According to r2SCAN, tetragonal SrLi2GeS4 (space group I-42m, No. 121) has a net magnetic moment of 0.00 μB/formula unit. According to r2SCAN, trigonal NiLa2Sr6C (space group P-3m1, No. 164) has a total magnetic moment per formula unit of 0.00 μB. At the r2SCAN+rVV10 level, Co7Pt3 (space group C2/m) shows a net moment of 15.0 μB/formula unit. According to r2SCAN, monoclinic VKTeO5 (space group P21/c, No. 14) has a total magnetic moment per formula unit of 0.00 μB. According to PBE, tetragonal Co5Ta3Si2 (space group P4/mbm, No. 127) (remark: another spin order may be lower) has a magnetic moment of 0.72 μB per formula unit. At the LDA level, YBaCuFeO5 (space group P4mm) (remark: not the ground state) shows a net magnetic moment of 4.39 μB per formula unit. At the r2SCAN level, triclinic Sn8Ge15RuO48 (space group P1, No. 1) shows a total spin moment of 2.00 μB/formula unit. At the r2SCAN+rVV10 level, SnTe5 (space group P2/m) shows a total magnetic moment of 0.00 μB/formula unit. According to r2SCAN+rVV10, triclinic C26H20Mn2N4O12P2 (space group P-1, No. 2) has a magnetic moment per formula unit of 0.00 μB. According to r2SCAN, tetragonal CdRuSc2 (space group P4/mmm, No. 123) has a magnetic moment per formula unit of 0.00 μB. According to r2SCAN, orthorhombic Al4CO3S (space group Cmc21, No. 36) has a magnetic moment of 0.00 μB/formula unit. According to r2SCAN, cubic ZrNi4Cu3O12 (space group Im-3, No. 204) has a net magnetic moment of 5.0 μB/formula unit. At the optPBE-vdW level, orthorhombic Ni3Mn3Sc5Mg (space group Imm2, No. 44) (remark: another spin order may be lower) shows a magnetic moment per formula unit of 6.12 μB. According to r2SCAN, Zr6Cu7Zn16 (space group Fm-3m) has a magnetic moment of 0.00 μB per formula unit. At the r2SCAN level, tetragonal Co2YSi2 (space group I4/mmm, No. 139) shows a total magnetic moment of 0.00 μB/formula unit. According to r2SCAN, RbV2O5 (space group Cc) has a total magnetic moment of 0.00 μB/formula unit. According to r2SCAN, rhombohedral AgLi3F6 (space group R3, No. 146) (remark: the magnetic order is undecided) has a M_tot of 2.0 μB per formula unit. At the PBE level, tetragonal NiCs2O2 (space group I4/mmm, No. 139) (remark: other calculations of this phase find no net moment) shows a total magnetic moment of 2.0 μB/formula unit. According to r2SCAN+rVV10, La2ZnNiS6 (space group P4/mnc) has a total magnetic moment of 0.00 μB per formula unit. According to r2SCAN, hexagonal Au2La (space group P6/mmm, No. 191) has a net magnetic moment of 0.00 μB/formula unit. At the HSE06 level, La2NiCoO6 (space group P21/c) shows a total magnetic moment of 3.0 μB per formula unit. At the r2SCAN level, tetragonal Fe6Ta4TiSb5 (space group I-4, No. 82) (remark: the magnetic order is undecided) shows a net moment per formula unit of 1.00 μB. According to PBEsol, monoclinic BePbSiO4 (space group Cc, No. 9) has a magnetic moment of 0.00 μB per formula unit. At the r2SCAN level, monoclinic Ir3Fe4 (space group C2/m, No. 12) shows a net magnetic moment of 14.33 μB/formula unit.